Simulation summary

| Crystal | Space group | Theory | Result |
|---|---|---|---|
| Ga$_2$B$_6$N$_5$P$_3$ | P3m1, no. 156 | r2SCAN | unit cell volume (Z = 1) 152.4 Å³; volume per atom 9.525 Å³ |
| In$_4$NAs$_3$ | P3m1, no. 156 | PBEsol | unit cell volume 198.1 Å³; number of formula units Z 1 |
| Ga$_2$Cu | Fm-3m, no. 225 | r2SCAN | unit cell volume (Z = 4) 190.9 Å³; volume per atom 15.91 Å³ |
| MgAgSb | I-4c2 | r2SCAN | unit cell volume (48 atoms) 1076 Å³ |
| Na3PaGe2Te6 | C2/m | r2SCAN+rVV10 | unit cell volume 719.0 Å³; number of atoms in the cell 24; volume per atom 29.96 Å³ |
| Bi3SbTe6 | C2/m | PBE+D3(BJ) | unit cell volume (Z = 4) 1324 Å³; volume per atom 33.09 Å³ |
| BaPd$_2$P$_2$ | P4/mmm, no. 123 | HSE06 | unit cell volume 104.8 Å³; number of formula units Z 1; volume per atom 20.97 Å³ |
| OsB | Immm, no. 71 | r2SCAN+SOC | unit cell volume 83.94 Å³; number of atoms in the cell 8 |